Simulation summary

| formula | space group | case | method | remark | result |
|---|---|---|---|---|---|
| Mn$_{6}$SbO$_{12}$ | R$\bar{3}$ | 300 K | r2SCAN+U | - | Λ$_{median}$ of heat-carrying phonons 24 nm; median group speed of heat-conducting phonon modes 3.3 km s⁻¹; median relaxation time of heat-carrying phonons 5.7 ps |
| MnRhTeO6 | P-31c | - | r2SCAN+U | - | mean atoms-in-molecules (AIM) basin volume for Mn 9.6 Å3; mean atoms-in-molecules (AIM) basin volume for Rh 11.0 Å3; mean atoms-in-molecules (AIM) basin volume for Te 8.7 Å3; mean atoms-in-molecules (AIM) basin volume for O 12.1 Å3 |
| LaMn$_{2}$ | Fd$\bar{3}$m | - | SOGGA | not the ground state | mean density of states in a window of roughly ±0.4 eV centred on E$_{F}$ 1.195 states/eV per atom; spin polarization P close to the Fermi level -8.00 %; highest spin moment of any atom 2.090 μ_B; spin-orbit-induced magnetic anisotropy energy (positive for an easy axis) 0.000 meV atom⁻¹; MCA energy density (+ easy axis, − easy plane) 0.000 MJ/m³; orbital contribution to the magnetic moment of the most magnetic element -0.008 μ_B |
| Si$_{2}$H$_{6}$S | Pbcn | - | r2SCAN+rVV10 | - | E_above_hull 0.0 meV atom⁻¹; cohesive energy of the solid 3.10 eV/atom; density 1.28 g/cm³ |